| compound | symmetry | case | method | remark | result |
|---|---|---|---|---|---|
| rhombohedral gallium(III) fluoride | - | copper interstitial (Cuᵢ) | r2SCAN with HSE06 band edges | further charges may be stable | (1+/2+) thermodynamic transition level above the valence band edge 3.73 eV; (1+/2+) thermodynamic transition level below the conduction band edge 4.02 eV |
| orthorhombic Si₂Se | Cmcm | at 600 K | r2SCAN+rVV10 | - | median velocity of phonons carrying heat along the worst-conducting direction 1.5 km s⁻¹; median phonon scattering time for heat-carrying modes in the direction of poorest heat conduction 38 ps |